Computed values

According to a search for surface states (r2SCAN), β-TiAl2O5 (face: (1 1 0)) has a calculated part of the gap that surface states fill of 0.25 eV, a calculated reach of filled surface states into the gap of 0.17 eV and a calculated reach of empty surface states into the gap of 0.07 eV. According to DFT-r2SCAN, Fe2Rh3Al [Cmmm] has an absorption of a small sphere in water (400 to 700 nm) of 11 μm²/μm³ and an absorption of a small sphere in water (700 to 1350 nm) of 4.4 μm²/μm³. At the DFT-r2SCAN level, cubic SnBaF6 [Fm-3m] shows a mean electronic relative permittivity of 1.791, a long-wavelength refractive index (mean over directions) of 1.338 and a birefringence (extraordinary less ordinary index) of 0.000. According to DFT-r2SCAN, Ti2AgZn3 [P4/mmm] has an energy of formation of -0.19 eV per atom. According to r2SCAN+U, Sr2Mn(PO4)(P2O7) [P21/c] has a mean electron mass of 2.90 electron masses. According to PBE0, cubic GaSb (r2SCAN+rVV10 optimized structure) has a calculated band gap of 1.42 eV. Measurements on it find a band gap of 0.7 eV (sphalerite). According to DFT-r2SCAN, tetragonal Sn4In3 [I4/mmm] has a resistivity times mean free path along worst axis of 10.4 ×10⁻¹⁶ Ω m². At the r2SCAN+D4 level, a neutral C vacancy in a sheet of CBiO3 (40-atom cell, from the pure elements) shows a defect formation energy of 8.46 eV. At the DFT-r2SCAN level, tetragonal AuIr2Sc3 [P4/mmm] shows a states at Fermi level with spin-orbit coupling of 0.33 per eV per atom. At the DFT-HSE06 level, triclinic K4Mo3O7(O2)4·2H2O [P-1] shows a calculated least direct gap of 4.04 eV and a calculated band gap with spin-orbit coupling of 4.03 eV. According to r2SCAN+rVV10, monoclinic BiLa4Sb2Te [P2/m] (remark: metallic, and in good metals electrons carry most of the heat) has a bulk over shear modulus of 1.78, a longitudinal sound speed of 3.86 km/s, a transverse sound speed of 2.19 km/s, a mean sound speed of 2.43 km/s, a Debye temperature of 222 K and a minimum lattice thermal conductivity of 0.43 W/(m K). According to DFT-r2SCAN, La18.2Ti18.2O63.6 glass (remark: a learned potential made the glass) has a static dielectric constant of 23.9. At the PBE0 level, NbCo3 [P63mc] (remark: in its own antiferromagnetic order) shows a net moment of 0.00 μB per atom. In experiments on NbCo3 (C15, Fd-3m), the saturation moment per atom is 0.128 μB. According to DFT-r2SCAN, orthorhombic ZnTa2Ti2 [Fmmm] has a unscreened plasma energy of free electrons of 4.59 eV, a least unscreened plasma energy over polarisations of 2.88 eV, a lowest plasmon of 17.75 eV, a plasmonic quality −ε1/ε2 at 633 nm of 0.13, a sunlight absorbed by an opaque piece of 37 % and a daylight through a 10 nm film of 28 %. According to DFT-r2SCAN, orthorhombic ZnMg5N4 [Pmmn] has a strongest infrared line of 419 cm-1, a strongest infrared line's intensity of 1527 km/mol, a total infrared intensity of 7890 km/mol and a highest polar longitudinal frequency of 686 cm-1. According to r2SCAN+rVV10 shifted to the HSE06 gap, tetragonal CdKP [P4/nmm] has a calculated onset above band gap of 0.07 eV, an onset of direct absorption at 10 per μm of 2.55 eV, a direct absorption at 589 nm of 5.4 per μm and an efficiency of an ideal solar cell 0.5 μm thick by direct absorption of 30.1 %.